First-principles data

| Crystal | Symmetry | Functional | Remark | Result |
|---|---|---|---|---|
| Ag2 Au2 Sn1 | Cm | r2SCAN | - | unit cell volume 185.7 Å³; number of atoms in the cell 10 |
| YInN2 | P4/mmm | LDA | - | unit cell volume 53.59 Å³; number of atoms in the cell 4 |
| Hf1 S12 Se4 Ta1 W6 | Imm2 | rVV10 | - | unit cell volume 951.3 Å³; number of formula units Z 2 |
| Cu1 Ga2 Ir2 Ni1 Ti2 | P4̄m2 | r2SCAN | - | unit cell volume 110.2 Å³; number of formula units Z 1 |
| B5 P6 Sc1 | Amm2 | rev-vdW-DF2 | - | unit cell volume (Z = 2) 389.6 Å³ |
| cubic germanium(II) telluride | - | rev-vdW-DF2 | - | unit cell volume 214.1 Å³; number of atoms in the cell 8; volume per atom 26.76 Å³ |
| Os5 Sc1 Zr4 | R3̄m | r2SCAN | - | unit cell volume (hexagonal axes, 30 atoms) 519.6 Å³ |
| Sc2FeGa | Fm-3m | r2SCAN | - | unit cell volume 288.5 Å³; number of formula units Z 4 |
| FeAl5 | P-62m | SevenNet-0 (machine-learned potential) | - | unit cell volume 86.49 Å³; number of formula units Z 1 |
| Cu1 K1 Mn3 S4 | Cmme | r2SCAN | - | unit cell volume (Z = 4) 847.1 Å³ |
| C2 Y1 Zr2 | R3m | r2SCAN | - | unit cell volume (hexagonal axes) 258.4 Å³; number of formula units Z 3 |
| La2O2Se | I4/mmm | r2SCAN | - | unit cell volume (Z = 2) 206.3 Å³ |
| I5 In1 K2 | C2 | HSE06 | - | unit cell volume (Z = 2) 825.0 Å³ |
| half-Heusler DyPtBi | - | MACE-MPA-0 (machine-learned potential) | - | unit cell volume 303.6 Å³; number of atoms in the cell 12 |
| B4 C5 Ta6 | C2/m | r2SCAN | - | unit cell volume (30 atoms) 304.2 Å³; volume per atom 10.14 Å³ |
| Al2 As1 In3 N4 | Imm2 | PET-MAD-S 1.6 (machine-learned potential) | - | unit cell volume 306.1 Å³; number of atoms in the cell 20 |
| cubic perovskite rubidium trifluorozincate | Pm3̄m | PET-OMAD-S (machine-learned potential) | - | unit cell volume (Z = 1) 69.31 Å³ |
| Ba1 Ge1 Li2 S1 Se3 | Cm | r2SCAN+rVV10 | - | unit cell volume (16 atoms) 393.6 Å³ |
| gallium orthoniobate | C2/m | r2SCAN | - | unit cell volume (Z = 4) 299.8 Å³ |
| Ag1 Cl5 K4 | R3̄m | PBEsol+D3 | - | unit cell volume (hexagonal axes, Z = 3) 817.2 Å³ |
| Sb2 Se6 Sn3 | P3̄1m | r2SCAN | - | unit cell volume 319.2 Å³; number of atoms in the cell 11; volume per atom 29.02 Å³ |
| NaGaSi2O6 | P43212 | r2SCAN | - | unit cell volume (Z = 4) 525.6 Å³ |
| La1 O8 Ta1 Ti2 | I4̄m2 | SevenNet-l3i5 (machine-learned potential) | - | unit cell volume 321.7 Å³; number of formula units Z 2 |
| Zr2Se | Pnnm | r2SCAN | - | unit cell volume (36 atoms) 729.7 Å³ |
| Cu2 Si2 Tm1 | I4/mmm | r2SCAN | - | unit cell volume 151.9 Å³; number of atoms in the cell 10 |
| Mn6CoAl | P4/mmm | PBEsol | doubtful | unit cell volume 88.45 Å³; number of formula units Z 1 |
| CaLa3Rh4Sn8 | Cm | PET-OMat-S (machine-learned potential) | - | unit cell volume 758.6 Å³; number of formula units Z 2 |
| Ga6 In1 Mg2 | Immm | r2SCAN | - | unit cell volume (Z = 2) 358.2 Å³ |
| Hg2 S6 Se1 Zn5 | R3m | WC | - | unit cell volume (hexagonal axes, 42 atoms) 908.1 Å³ |
| Ag1 Cs1 S2 Zn1 | Cmme | HSE06 | - | unit cell volume 547.2 Å³; number of formula units Z 4; volume per atom 27.36 Å³ |
| HfC | P63mc | SCAN | - | unit cell volume (8 atoms) 122.7 Å³; volume per atom 15.34 Å³ |
| Fe2 Zn5 | R3̄m | r2SCAN | - | unit cell volume (hexagonal axes) 287.9 Å³; number of atoms in the cell 21; volume per atom 13.71 Å³ |